r²SCAN predicts that LaNi4Zn8 (space group I4/mmm) has an E_form of -0.27 eV atom⁻¹. r²SCAN+rVV10 with HSE06 band edges predicts that an InGaAs2(100) [zincblende (110)]/CuInSe2(110) stack has a valence-band offset (InGaAs2 minus CuInSe2) of 0.348 eV and a conduction-band offset (InGaAs2 minus CuInSe2) of 0.165 eV. r²SCAN+rVV10 with HSE06 band edges gives V_{Ge} in Rb3GePSe7 (space group P-1) (remark: further charges may be stable) a no-phonon line energy for hole trapping by the defect in charge state -2 of 1.47 eV, a relaxation energy for hole capture in charge state -2 of 0.43 eV, a mean phonon energy of the q → q + 1 hole-capture transition with q = -2 of 12 meV, a Huang–Rhys factor S (lower bound, hole capture, q = -2) of 36.4, a classical activation barrier to radiationless hole capture at a centre of charge -2 of 0.63 eV and a PL peak position for radiative hole capture by the -2 charge state of 1.04 eV. r²SCAN gives K2IF7 (space group C2/c) a mean Bader effective charge Q_B of K of 0.92 e, a mean Bader effective charge Q_B of I of 3.10 e and a mean Bader effective charge Q_B of F of -0.70 e. r²SCAN predicts that Ba2GeF8 (space group C2/m) has a nearest-neighbour bond length d(Ge–F) of 1.79 Å and a nearest-neighbour bond length d(Ba–F) of 2.64 Å. HSE predicts that Ir6Zn5Ge (space group Cmmm) has a DOS near E_F (about ±0.4 eV) of 0.245 states/eV per atom. r²SCAN predicts that ScCrAs2 (space group R-3m) has an unscreened Drude ħω_p of 2.81 eV, a lowest plasmon energy of 18.33 eV, a solar absorptance at zero transmittance of 55 %, a visible light transmittance of a 10 nm film of 27 %, a hyperbolic bandwidth of 0.00 eV and an absorptive part ε_2 of the interband dielectric function averaged from 800 to 2500 nm of 17. r²SCAN+rVV10 gives Pr2USe5 (space group Pnma) a bulk/shear modulus ratio of 1.94, a longitudinal sound velocity v_L of 3.96 km/s, a transverse wave speed c_T of 2.19 km/s, a mean sound velocity v_m of 2.44 km/s, a T_D of 245 K and a κ_min of 0.53 W/(m K).